Computed values

BeIrKH6 (P312), Mössbauer hyperfine parameters of 193Ir by r2SCAN meta-GGA => δ_IS (Ir, rel. to Ir metal) 0.35 mm/s
In3PdIr2Mg3 (P-62m), Mössbauer hyperfine parameters of 193Ir by r2SCAN meta-GGA => δ_IS (Ir, rel. to Ir metal) -0.27 mm/s